We ran rVV10 on a sheet of MnCoTe$_2$ [P$\bar{4}$m2, tetragonal] (2-layer stack) (remark: doubtful) and found that its cleavage energy is 0.53 J/m2.

We ran r2SCAN+D3(BJ) on a sheet of GeSeTe [Pmm2, orthorhombic] (5-layer stack) and found that its cleavage energy is 0.38 J/m2.

We ran rVV10 on a sheet of NbPtS$_2$Se$_2$ [Pm, monoclinic] (1L) and found that its cleavage energy is 0.49 J/m2.

When a sheet of ordered InTe$_{0.125}$S$_{0.25}$Se$_{0.625}$ [Pm, monoclinic] (2-layer stack) is calculated with MACE-MPA-0+D3(BJ) (machine-learned potential), the cleavage energy is 0.29 J/m2.

When a sheet of Li2UBr6 [P-31c] (2 layers) is calculated with rVV10 (remark: not the ground state; doubtful), the cleavage energy is 0.25 J/m2.

We ran rVV10 on a sheet of AsP$_3$ [Cm, monoclinic] (1L) and found that its cleavage energy is 0.34 J/m2.

We ran PET-MAD-S 1.6+D3(BJ) (machine-learned potential) on a sheet of TeSe2 [C2/m] (1 layer) and found that its cleavage energy is 0.36 J/m2.

When a sheet of SrGe$_2$As$_2$ [R$\bar{3}$m, rhombohedral] (3-layer stack) is calculated with rev-vdW-DF2, the cleavage energy is 0.76 J/m2.

When a sheet of NiO$_2$ (nickel dioxide) [P6$_3$mc, hexagonal] (3-layer stack) is calculated with HSE06+D3, the cleavage energy is 0.29 J/m2.

When a sheet of BaSe$_2$O$_5$ (barium diselenite) [C2/c, monoclinic] (1L) is calculated with HSE06+D3, the cleavage energy is 0.25 J/m2.

When a sheet of MoO$_2$Cl$_2$ (molybdenum(VI) dichloride dioxide) [Cc, monoclinic] (2-layer stack) is calculated with r2SCAN+rVV10, the cleavage energy is 0.19 J/m2.

We ran PET-MAD-S 1.6+D3(BJ) (machine-learned potential) on a sheet of Sn$_3$S$_4$Se$_2$ [C2/m, monoclinic] (1L) and found that its cleavage energy is 0.29 J/m2.

When a sheet of Zr$_2$VTe$_6$ [C2/m, monoclinic] (2-layer stack) is calculated with rVV10, the cleavage energy is 0.47 J/m2.

When a sheet of BaBi2F12 [P-1] (1 layer) is calculated with rVV10, the cleavage energy is 0.30 J/m2.

When a sheet of Zr3Ti2S10 [C2/m] (1 layer) is calculated with rVV10, the cleavage energy is 0.39 J/m2.

We ran r2SCAN+D3(BJ) on a sheet of V2MoS6 [C2/m] (1 layer) and found that its cleavage energy is 0.48 J/m2.

We ran r2SCAN+D3(BJ) on a sheet of TiMo$_4$S$_8$Se$_2$ [Cm, monoclinic] (2-layer stack) and found that its cleavage energy is 0.49 J/m2.

We ran MACE-MPA-0+D3(BJ) (machine-learned potential) on a sheet of Sn$_2$ZnO$_3$ [Pmn2$_1$, orthorhombic] (1L) and found that its cleavage energy is 0.29 J/m2.

We ran r2SCAN+D3(BJ) on a sheet of ordered ZrS$_{0.5}$Se$_{0.5}$Te [Pm, monoclinic] (4-layer stack) and found that its cleavage energy is 0.37 J/m2.

We ran rVV10 on a sheet of InSiTe$_3$ [C2/m, monoclinic] (2-layer stack) and found that its cleavage energy is 0.35 J/m2.

We ran r2SCAN+D3(BJ) on a sheet of ZrSn$_4$S$_2$Se$_8$ [Cm, monoclinic] (2-layer stack) and found that its cleavage energy is 0.33 J/m2.

We ran HSE06+D3 on a sheet of Na$_2$PdCl$_6$ (sodium hexachloropalladate(IV)) [R$\bar{3}$, rhombohedral] (4-layer stack) (remark: doubtful: the cell may not be fully relaxed) and found that its cleavage energy is 0.20 J/m2.

When a sheet of V$_2$MoSe$_6$ [C2/m, monoclinic] (2-layer stack) is calculated with r2SCAN+D3(BJ), the cleavage energy is 0.48 J/m2.

We ran rVV10 on a sheet of InAlS$_3$ [Cmc2$_1$, orthorhombic] (2-layer stack) and found that its cleavage energy is 0.35 J/m2.